{"formula": "Pb2Al2O5", "sg": "C2/c", "xc": "r²SCAN", "formation energy from the elements [eV per atom]": -2.29}
{"formula": "TiNbC2", "sg": "P-3m1", "xc": "r²SCAN", "formation energy from the elements [eV per atom]": -0.48}